First-principles data

Crystal  Space group  System  Functional  Result
SrSc2Po4  P2/c  -  r²SCAN+rVV10  calculated band gap Eg 0.62 eV
Hf2ZrS6  P-31m  2D sheet, number of layers: 1  PBE+D3(BJ)  cleavage energy Ecl 0.40 J/m²